DFT results

Cr4N (Cmmm) | GGA-PBEsol | cell volume V (Z = 2): 101.7 Å³
K3AgZn2Se4 (Cm) | r²SCAN | unit cell volume (Z = 2): 547.4 Å³
KAgNi2F6 (Fm-3m) | r2SCAN+U | unit cell volume (40 atoms): 502.8 Å³
TlInMo2O8 (P-3m1) | r²SCAN | cell volume V (12 atoms): 221.3 Å³
U2SbN2 (I4/mmm) | DFT-LDA | unit cell volume: 172.7 Å³ | number of atoms in the cell: 10 | volume per atom: 17.27 Å³
KGaBr3 (C2/m) | PET-OMat-S (machine-learned potential) | unit cell volume (20 atoms): 766.4 Å³
RuCo2NiSi8 (P2/m) | PET-OMat-S (machine-learned potential) | unit cell volume: 163.4 Å³ | number of formula units Z: 1
Bi8Pd3Rh (C2/m) | GGA-PBEsol | unit cell volume: 574.4 Å³ | number of atoms in the cell: 24 | volume per atom: 23.93 Å³
Ga2GeSiO7 (Cm) | MACE-MPA-0 (machine-learned potential) | cell volume V: 250.2 Å³ | number of formula units Z: 2
LaYIr2H4 (Amm2) | r²SCAN | volume of the conventional unit cell: 210.1 Å³ | number of formula units Z: 2
As2S3 (Pnma) | HSE06+D3(BJ) | volume of the unit cell: 407.1 Å³ | number of formula units Z: 4
AgCu2Sn (P21/m) | GGA-PBE | volume of the unit cell (8 atoms): 130.3 Å³
Ti2TaGe6 (C222) | PET-MAD-S 1.6 (machine-learned potential) | conventional cell volume (Z = 2): 284.4 Å³
Hf8Al4CN3 (P-3m1) | GGA-PBEsol | cell volume V: 249.8 Å³ | number of formula units Z: 1
RbTlSe3 (Cmc21) | r2SCANh | conventional cell volume (20 atoms): 646.8 Å³
ZrNb7 (R-3m) | r²SCAN | volume of the unit cell (hexagonal axes): 891.4 Å³ | number of atoms in the cell: 48
CsRbCr2Br6 (Pc) | r2SCAN+rVV10 | conventional cell volume (20 atoms): 619.8 Å³
Ag4Co (I4/m) | BEEF-vdW | unit cell volume: 173.1 Å³ | number of formula units Z: 2
TaSe3 (P21/m) | r2SCAN+rVV10 | cell volume: 349.6 Å³ | number of atoms in the cell: 16 | volume per atom: 21.85 Å³
YAsTe (Pnma) | r²SCAN | unit cell volume: 308.0 Å³ | number of atoms in the cell: 12
La2SbS5 (Pbam) | r²SCAN | cell volume V (Z = 2): 368.0 Å³
Ba2AuO3 (Immm) | r2SCAN+rVV10 | conventional cell volume: 217.6 Å³ | number of atoms in the cell: 12
V2CN (P63/mmc) | r²SCAN | unit-cell volume: 69.68 Å³ | number of atoms in the cell: 8
Pd12Al3Bi (P4/mmm) | r²SCAN | volume of the conventional unit cell (Z = 1): 242.9 Å³ | volume per atom: 15.18 Å³